Computed values

| Formula | Method | Remark | ΔE_f [eV/atom] |
|---|---|---|---|
| amorphous Si81Ta19 oxide | r2SCAN | a learned potential made the glass | -2.915 |
| amorphous As22S63.2Te14.8 | r2SCAN+D3 | a learned potential made the glass | 0.017 |
| melt-quenched amorphous Ge22Se63Si15 | r2SCAN+D3 | a learned potential made the glass | -0.278 |
| melt-quenched amorphous Ga15Sb10Te75 | r2SCAN+D3 | a learned potential made the glass | -0.075 |
| melt-quenched amorphous Si0.8Sc0.2O1.9 | r2SCAN | a learned potential made the glass | -3.046 |
| melt-quenched amorphous Ge21Se64Si15 | r2SCAN+D3 | a learned potential made the glass | -0.283 |